Computed values

Crystal & Symmetry & System & Functional & Remark & Result \\
\hline
Na2OsBr6 & P21/c, #14 & - & r2SCAN+rVV10 & - & Néel temperature TN 11 K; magnetic transition temperature from mean-field theory (MFT) 28 K; asymptotic Curie temperature -2.4 K; bandwidth of spin-wave excitations 13 meV; maximum spin-wave velocity 4.5 km/s \\
BaBiSe2F & P4/nmm, #129 & - & r2SCAN + SOC & The undoped crystal's own electrons and holes change the coefficient by 10 μV/K or more up to 10¹⁹ per cm³ at 600 K and up to 10²⁰ at 900 K, and the second set's often at heavier doping and lower temperature too. Those values, of which some even have their sign reversed, hang on the gap, and on giving electrons and holes the same relaxation time. r2SCAN usually makes a gap too narrow. HSE06 gives these bands a gap of 0.54 eV & undoped electrical conductivity over relaxation time along the a axis at 300 K 0.0058 ×10¹⁸ per Ω m s; undoped electrical conductivity over relaxation time along the a axis at 600 K 0.67 ×10¹⁸ per Ω m s; undoped electrical conductivity over relaxation time along the a axis at 900 K 4.0 ×10¹⁸ per Ω m s; undoped electrical conductivity over relaxation time along the c axis at 300 K 1.1e-05 ×10¹⁸ per Ω m s; undoped electrical conductivity over relaxation time along the c axis at 600 K 0.0016 ×10¹⁸ per Ω m s; undoped electrical conductivity over relaxation time along the c axis at 900 K 0.0093 ×10¹⁸ per Ω m s \\
amorphous Ta2O5-TeO2 (molar ratio 5.3:94.7) & - & - & r2SCAN meta-GGA & a learned potential made the glass & total dielectric constant (electronic + ionic) 25.989 \\
Na2MgSn & P63/mmc, #194 & - & r2SCAN meta-GGA & - & specific heat capacity at constant volume cV (T = 298 K) 0.506 J g⁻¹ K⁻¹ \\
Y4RuRh & C2/c, #15 & - & r2SCAN meta-GGA & - & worst-axis ρ0λ 57.3 ×10⁻¹⁶ Ω m² \\
BaAuAl6 & P4/mmm, #123 & neutral vacant Al site (5-fold site), supercell size: 32 atoms, reference: pure elements & HSE06 hybrid DFT & doubtful: it includes the strain energy of another functional's geometry & E_f 1.55 eV \\
AgCuAl2Te4 & I-42m, #121 & - & HSE06 + SOC & - & undoped Seebeck coefficient α at 900 K (scattering rate ∝ DOS) -603 uV/K \\
Ca6Au5As & Immm & - & r2SCAN meta-GGA & - & average Bader charge of Ca 1.40 e; average Bader charge of Au -1.33 e; average Bader charge of As -1.75 e \\
InV2O6 & P-1, #2 & evaluated at temperature T = 300 K & r2SCAN+U & - & phonon frequency below which 50% of the heat is carried for a grain size of 100 nm 82 cm^-1; phonon frequency below which 90% of the heat is carried for a grain size of 100 nm 327 cm^-1 \\
orthorhombic Mn3V2O8 & - & evaluated at temperature T = 600 K & r2SCAN+U & - & 100 × F_cubic/F_harmonic at classical thermal displacements 23; four-phonon share of heat-carrying phonon scattering in per cent 11; off-diagonal contribution to lattice thermal conductivity in percent 28 \\
Li3Mg2OsO6 & C2/m, #12 & - & r2SCAN meta-GGA & - & EFG Vzz (Mg) 0.36 ×10²¹ V/m²; quadrupole asymmetry parameter for magnesium 0.24; Mg quadrupolar coupling magnitude 1.71 MHz; highest-frequency Mg NQR line 0.507 MHz \\
Sr2CuTaS5 & Cmc21, #36 & - & r2SCAN meta-GGA & - & average Bader charge of Sr 1.53 e; average Bader charge of Cu 0.52 e; average Bader charge of Ta 2.15 e; average Bader charge of S -1.15 e \\
Mg2HfO4 & C2/m & at 600 K & r2SCAN meta-GGA & - & lattice contribution to the thermal conductivity 6.2 W/m·K; lattice thermal conductivity κl in the absence of isotopic disorder 6.2 W/m·K; lattice thermal conductivity of a polycrystal with 100 nm grains 4.0 W/m·K; thermal diffusivity due to phonons 2.1 mm²/s; CV/V 2.99 MJ/(m³ K); heat-capacity-weighted anharmonic linewidth-to-frequency ratio in percent 4.6 \\
amorphous Al62Si28Zr10 oxide & - & - & r2SCAN with HSE06's shift & a learned potential made the glass & theoretical optical band gap (Tauc) 5.899 eV; refractive index at a wavelength of 633 nm 1.689 \\
cryolite-type Na3GaF6 & - & - & r2SCAN meta-GGA & - & shear modulus μ 29 GPa; modulus of elasticity 74 GPa \\
WMo3Se4S4 & P3m1 & at 300 K & r2SCAN+rVV10 & - & phonon frequency below which 50% of the heat is carried 90 cm^-1; phonon frequency below which 90% of the heat is carried 151 cm^-1 \\
ScTaV2O6 & R3, #146 & - & HSE06 hybrid DFT & - & theoretical Eg (direct) 2.65 eV; theoretical band gap with SOC 2.34 eV \\
Cs2SrI2Cl2 & I4/mmm & - & r2SCAN+rVV10 & - & effective mass of electrons 0.36 m_e \\
Mn2FeO5 & Cmcm, #63 & - & r2SCAN meta-GGA & - & cell volume per atom 10.8 A^3/atom \\
mawsonite (Cu6Fe2SnS8) & - & (111) face, top layer Cu4FeS4, then Cu2FeSnS4, from the bulk band edges & r2SCAN meta-GGA & - & surface electron affinity 5.11 eV \\
NaSbF4 & P21/c, #14 & - & r2SCAN+rVV10 & - & formation energy from the elements -2.72 eV atom⁻¹ \\
M-type TbTaO4 & - & vacant O site, 8f site at (0.24, 0.47, 0.21), most favorable growth conditions for the defect & r2SCAN with HSE06 band edges & - & defect formation energy with EF halfway between the VBM and CBM 0.17 eV \\
Co2PbF10 & C2, #5 & - & PBE+U & - & cell parameter a 8.773 Å; cell parameter along the b axis 6.469 Å; lattice parameter c 7.600 Å; lattice parameter β (conventional cell) 116.0 deg \\
Hg5OS4 & I-4m2, #119 & - & r2SCAN meta-GGA & - & formation energy from the elements -0.20 eV atom⁻¹ \\